Simulation summary

KLiS (P4/nmm), temperature: 300, doping: 19 by a constant relaxation time in r2SCAN → Seebeck coefficient with 10¹⁹ electrons per cm³ at 300 K from the bands alone -181 μV/K, Seebeck coefficient with 10¹⁹ holes per cm³ at 300 K from the bands alone 475 μV/K